At the r2SCAN+U level, CsPb2CeCl8 (space group P2/m) shows an E_above_hull of 81 meV/atom and a theoretical density of 3.83 g/cm³.

At the r2SCAN with HSE06 band edges level, a N-on-S substitution (N_S) in stannite BeCu2S4Sn shows a (0/-) thermodynamic transition level above the valence band edge of 0.80 eV and a (0/-) thermodynamic transition level below the conduction band edge of 0.36 eV.

At the HSE06+SOC level, electrons in Mg2InPN4 (space group Pmn21) shows a (S²σ/τ)_max at T = 300 K of 2.3 ×10¹⁰ W/(m K² s), a (S²σ/τ)_max at T = 600 K of 6.4 ×10¹⁰ W/(m K² s) and a (S²σ/τ)_max at T = 900 K of 12 ×10¹⁰ W/(m K² s).

At the r²SCAN level, HfNbAg2Ge4 (space group P4mm) shows a reflectivity for light of wavelength 450 nm of 55 %, a reflectivity for light of wavelength 550 nm of 60 %, a reflectivity for light of wavelength 633 nm of 60 % and a reflectivity for light of wavelength 650 nm of 60 %.